- Ca2Fe(PO4)2·4H2O (P-1): r²SCAN+U spontaneous magnetization 0.20 T